[r2SCAN] ErPaV₂O₈ (erbium protactinium vanadium oxide) (I4̄, tetragonal): V spin moment magnitude (with SOC, without 4f moments) = 0.70 μB, total ms (with SOC, excl. 4f) = 1.99 μB per formula unit